DFT results

According to PET-OMat-S (machine-learned potential), O3-type RuNaO2 has a cell volume (hexagonal axes, Z = 3) of 132.8 Å³. At the DFT (r2SCAN) level, α-ditantalum carbide shows a volume of the unit cell (3 atoms) of 41.41 Å³. At the DFT (PBEsol) level, YScPdCu [P4/nmm] shows a cell volume of 149.5 Å³, a number of formula units Z of 2 and a volume per atom of 18.69 Å³. According to DFT (LDA), trigonal Al4Ga2P5As [P3m1, trigonal] has a unit cell volume of 244.5 Å³ and a number of formula units Z of 1. According to DFT (PBEsol), Nb2CuSi2 [Immm] has a cell volume of 143.2 Å³ and a number of formula units Z of 2. At the MACE-MPA-0 (machine-learned potential) level, fluorite-type platinum dialuminide [Fm-3m, cubic] shows a unit cell volume of 208.8 Å³ and a number of formula units Z of 4. According to DFT (PBEsol), tetragonal AlPd4Mg3 [I4/mmm, tetragonal] has a cell volume V of 241.6 Å³ and a number of atoms in the cell of 16. At the EAM (force field) level, W4Mo3 [R-3m] shows a unit cell volume (hexagonal axes) of 333.4 Å³ and a number of formula units Z of 3. According to DFT (PBE), marcasite-type ruthenium diphosphide has a unit cell volume (6 atoms) of 88.85 Å³. According to r2SCAN+rVV10, tetragonal MoBaF8 [P422, tetragonal] has a unit-cell volume (Z = 1) of 136.0 Å³. According to MACE-MPA-0 (machine-learned potential), SrY2Ag2Au [I4mm] has a cell volume V (24 atoms) of 618.2 Å³. According to DFT (r2SCAN), tetragonal Ir2NiHf [P4/mmm, tetragonal] has a volume of the conventional unit cell of 58.16 Å³ and a number of atoms in the cell of 4. According to DFT (r2SCAN), PuIn3 [P4/mmm] (remark: not the ground state) has a unit cell volume of 100.1 Å³ and a number of atoms in the cell of 4. At the DFT (r2SCAN) level, tetragonal RbAlF4 (rubidium tetrafluoroaluminate) [P4/mbm, tetragonal] shows a unit cell volume (12 atoms) of 164.3 Å³. At the DFT (r2SCAN) level, hexagonal Al3NiRu2U3 [P-62m, hexagonal] (remark: doubtful) shows a cell volume of 163.5 Å³ and a number of atoms in the cell of 9. According to r2SCAN+U, monoclinic NbMnLaSrO6 [Pc, monoclinic] has a unit cell volume (Z = 2) of 265.0 Å³.